First-principles data

formula  space group  functional  lowest phonon frequency ω_min in r2SCAN+U (negative if imaginary, otherwise set to 0) [cm⁻¹]  maximum phonon frequency (r2SCAN+U) [cm⁻¹]  average vibrational frequency from r2SCAN with a Hubbard U correction [cm⁻¹]  first phononic bandgap edge ratio f_upper/f_lower from r2SCAN+U (1 when there is no gap)  r2SCAN+U ZPE [meV per atom]  vibrational contribution to the entropy at T = 298 K from r2SCAN with a Hubbard U correction [J/(mol K)]
layered LiVO2  R-3m  harmonic phonons (r2SCAN+U, with PBEsol+U's Born charges)  0  687  374  1  69.6  62.0
Li1 Mo1 O2  R-3m  harmonic phonons (r2SCAN+U, with PBEsol+U's Born charges)  0  641  341  1.06  63.4  75.6